First-principles data

r2SCAN gives TiGe (space group P63/mmc) a volume of the unit cell (4 atoms) of 69.40 Å³.
PBE gives diniobium pentoxide (space group I4/mmm) a conventional cell volume (14 atoms) of 268.7 Å³.
PBE predicts that NdCoNi₂B₄ (space group Pm) has a cell volume V of 84.55 Å³, a number of atoms in the cell of 8 and a volume per atom of 10.57 Å³.
PBEsol predicts that Al2PAs (space group P-4m2) has a unit-cell volume of 86.81 Å³ and a number of formula units Z of 1.
SCAN0 gives GaAlAsSb (space group Pmc2₁) a unit cell volume of 202.6 Å³ and a number of formula units Z of 2.
PBEsol gives La₄Al₃InSe₈ (space group Cm) a cell volume (32 atoms) of 778.6 Å³ and a volume per atom of 24.33 Å³.
r2SCAN gives Sc₁₁Mg₉Ni₄ (space group Cmmm) a volume of the conventional unit cell of 991.7 Å³ and a number of formula units Z of 2.
GFN1-xTB (tight binding) predicts that InGa₄PAs₄ (space group R3m) has a volume of the unit cell (hexagonal axes) of 718.3 Å³ and a number of formula units Z of 3.
r2SCAN gives Li₂AgSn (space group Fm-3m) a unit cell volume of 272.2 Å³ and a number of formula units Z of 4.
r2SCAN gives Sc₂InN₂ (space group R3m) a volume of the conventional unit cell (hexagonal axes) of 228.9 Å³ and a number of atoms in the cell of 15.
r2SCAN gives Tb₃PSe₂ (space group Immm) a unit cell volume of 284.6 Å³ and a number of atoms in the cell of 12.
r2SCAN gives V₂Pd (space group Fmmm) a cell volume V (12 atoms) of 165.4 Å³.
vdW-DF2 gives MnFePt3Ni3 (space group P-4m2) a volume of the conventional unit cell (Z = 1) of 116.6 Å³.
r2SCAN+rVV10 gives Rb3BrF2 (space group Immm) a conventional cell volume of 343.9 Å³ and a number of atoms in the cell of 12.
HSE06 gives Rb₂BaPb₂UO₉ (space group P-3c1) a cell volume (30 atoms) of 465.6 Å³.
r2SCAN gives Li₄PtAg₃AuSn₃ (space group P3m1) a volume of the conventional unit cell (12 atoms) of 206.5 Å³.